DFT results

BaCo2V2O8 (R-3) by r2SCAN+U => electric field gradient Vzz at Ba 2.15 ×10²¹ V/m², asymmetry parameter of the electric field gradient at Ba 0.00, magnitude of CQ(Ba) 12.3 MHz, highest NQR transition frequency for Ba 6.13 MHz, electric field gradient Vzz at Co 10.3 ×10²¹ V/m², asymmetry parameter of the electric field gradient at Co 0.00
Hg₂IO (C2/c) by r2SCAN+rVV10 => electric field gradient Vzz at O -9.25 ×10²¹ V/m², asymmetry parameter of the electric field gradient at O 0.22, magnitude of CQ(O) 5.73 MHz, highest NQR transition frequency for O 1.70 MHz, electric field gradient Vzz at I -14.4 ×10²¹ V/m², asymmetry parameter of the electric field gradient at I 0.60
GaIrPdSnSr (P4/nmm) by DFT-r2SCAN => electric field gradient Vzz at Sr -0.41 ×10²¹ V/m², asymmetry parameter of the electric field gradient at Sr 0.00, magnitude of CQ(Sr) 3.05 MHz, highest NQR transition frequency for Sr 0.508 MHz, electric field gradient Vzz at Pd 4.43 ×10²¹ V/m², asymmetry parameter of the electric field gradient at Pd 0.00
Ag3BS3 (C2/c) by DFT-r2SCAN => electric field gradient Vzz at B 2.36 ×10²¹ V/m², asymmetry parameter of the electric field gradient at B 0.06, magnitude of CQ(B) 2.31 MHz, highest NQR transition frequency for B 1.16 MHz